DFT results

## Ca7H12Cl2 [P-6]
r2SCAN results
density ρ: 2.20 g/cc
energy relative to competing phases: -6 meV atom⁻¹
cohesive energy: 3.14 eV atom⁻¹

## YEuBrF<sub>4</sub> [No. 51]
r2SCAN results
theoretical band-gap energy: 1.24 eV